Computed values

[DFT-PBE] NbVP (Pnma): cell volume = 169.8 Å³, number of formula units Z = 4, volume per atom = 14.15 Å³
[DFT (r2SCAN)] AgBF4 (No. 82): unit cell volume (12 atoms) = 143.9 Å³
[MACE-MPA-0 (machine-learned potential)] L12 Pt3Ti (No. 221): cell volume (Z = 1) = 61.31 Å³, volume per atom = 15.33 Å³
[MACE-MPA-0 (machine-learned potential)] Co3S4Ta (No. 215) (remark: not the ground state): unit cell volume (8 atoms) = 141.8 Å³, volume per atom = 17.73 Å³
[DFT (r2SCAN)] In4Te3 (No. 166): volume of the conventional unit cell (hexagonal axes) = 644.6 Å³, number of atoms in the cell = 21, volume per atom = 30.70 Å³
[rev-vdW-DF2] C3Ge3Sn2Ta4 (No. 156): unit cell volume = 220.0 Å³, number of atoms in the cell = 12
[DFT-PBEsol] Cs2NiH5 (P4/mmm): unit cell volume (8 atoms) = 146.7 Å³, volume per atom = 18.34 Å³
[DFT-PBEsol] Al3Ir6Rh6Ti (No. 42): unit-cell volume (Z = 4) = 880.9 Å³
[PET-OMat-S (machine-learned potential)] AsGa: unit cell volume (8 atoms) = 190.6 Å³, volume per atom = 23.82 Å³
[PET-OMATPES (a learned potential that was trained on r2SCAN), at its own relaxed structure and not DFT's] Ba2TiO4 (P21/c): cell volume V (Z = 4) = 497.8 Å³
[PBE+SOC] NNb (No. 225): cell volume V = 86.44 Å³, number of atoms in the cell = 8
[PET-OMat-S (machine-learned potential)] Ba2CdSrTe4 (No. 10): cell volume = 311.7 Å³, number of formula units Z = 1
[PET-OMat-S (machine-learned potential)] ScVAlC (P-6m2): unit-cell volume (8 atoms) = 115.2 Å³, volume per atom = 14.40 Å³
[DFT (r2SCAN)] InMg2Pt2 (No. 71): cell volume = 184.4 Å³, number of atoms in the cell = 10, volume per atom = 18.44 Å³
[DFT (r2SCAN)] Ag3CsTe2 (No. 12): cell volume V = 473.0 Å³, number of formula units Z = 2
[DFT-PBE] VTaC2 (P-6m2): cell volume (Z = 1) = 48.26 Å³, volume per atom = 12.06 Å³
[AM05] Ag3K2Na3Se4 (No. 8): conventional cell volume = 674.8 Å³, number of formula units Z = 2, volume per atom = 28.12 Å³
[PET-OMat-S (machine-learned potential)] ordered CdS0.25Se0.5Te0.25 (No. 156): unit cell volume = 243.7 Å³, number of atoms in the cell = 8, volume per atom = 30.46 Å³
[DFT-PBEsol] scheelite-type NaO4Re: unit cell volume (Z = 4) = 334.6 Å³
[r2SCAN+D3(BJ)] InSnSb (F-43m): unit cell volume = 362.9 Å³, number of formula units Z = 4, volume per atom = 30.24 Å³
[MACE-MPA-0 (machine-learned potential)] HO2Sm (No. 11): unit cell volume = 98.26 Å³, number of atoms in the cell = 8
[r2SCAN+rVV10] Ba6HgPb7Se14 (No. 148): unit cell volume (hexagonal axes) = 2660 Å³, number of formula units Z = 3
[r2SCAN+rVV10] ordered Cd0.5Mg0.5Se (No. 59): cell volume V (8 atoms) = 213.5 Å³, volume per atom = 26.69 Å³
[DFT (r2SCAN)] Ag2BPt2 (No. 127): unit-cell volume = 153.2 Å³, number of atoms in the cell = 10